* MgTi₂O₂(PO₄)₂ (No. 14), point defect Er_Mg, in the growth that favours it most: r2SCAN with HSE06 band edges (remark: further charges may be stable) defect formation enthalpy with the Fermi energy at midgap 0.47 eV